Calculated properties

Mo3Ni (space group Cmmm, no. 65)
functional: MACE-MPA-0 (machine-learned potential)
cell volume: 116.5 Å³
number of atoms in the cell: 8
volume per atom: 14.56 Å³

rock-salt barium selenide
functional: PW91
cell volume: 295.6 Å³
number of atoms in the cell: 8